First-principles data

Sc5Au2Sb (I4/mcm) by r²SCAN → unit cell volume 699.2 Å³, number of formula units Z 4
orthorhombic AlGa2P3 (No. 22) by PBEsol → unit cell volume (Z = 4) 384.0 Å³, volume per atom 16.00 Å³
orthorhombic Ag2SiSeS2 (No. 36) by r²SCAN → unit cell volume (24 atoms) 541.7 Å³
orthorhombic CdReMn2Ge2 (No. 66) by PBEsol → unit cell volume 392.5 Å³, number of formula units Z 4